First-principles data

Task: estimate the r2SCAN result for tetragonal La<sub>2</sub>ZrIrP<sub>2</sub>O<sub>2</sub> in P-4m2.
Answer: energy above hull 96 meV/atom, cohesive energy 6.45 eV/atom, states at Fermi level 0.18 per eV per atom, unenhanced Sommerfeld coefficient 3.44 mJ/(mol K²), density 7.24 g/cm³ and formation energy with spin-orbit coupling -2.304 eV/atom

Task: estimate the r²SCAN+rVV10 result for Ba5SbP2 in I4/mcm.
Answer: energy above hull 0.0 meV/atom, cohesive energy 3.86 eV/atom, states at Fermi level 0.09 per eV per atom, unenhanced Sommerfeld coefficient 1.68 mJ/(mol K²), density 4.82 g/cm³ and formation energy with spin-orbit coupling -1.236 eV/atom